Simulation summary

Formula & Space group & Method & Result \\
\hline
CsScO2 & R-3m & GGA-PBEsol & cell volume (hexagonal axes, 12 atoms) 189.5 Å³ \\
Ga4C & P-43m & DFT-LDA & cell volume 76.48 Å³; number of atoms in the cell 5 \\
Li2ZnSiS4 & Pmn2_1, No. 31 & r²SCAN & cell volume 308.6 Å³; number of formula units Z 2 \\
theta-tantalum(III) nitride & - & AM05 & cell volume (Z = 1) 21.23 Å³ \\
MgVAsO2F8 & Cm, No. 8 & HSE06+D3(BJ) & cell volume 364.2 Å³; number of atoms in the cell 26 \\
In2AlGaP2As2 & P1 & r²SCAN & cell volume 387.2 Å³; number of formula units Z 2 \\
layered LiMoO2 & R-3m, No. 166 & GGA-PBEsol & cell volume (hexagonal axes, 12 atoms) 105.8 Å³ \\
Ga3AlP2NAs & Pm, No. 6 & rMS-RPBEl & cell volume (Z = 1) 150.0 Å³ \\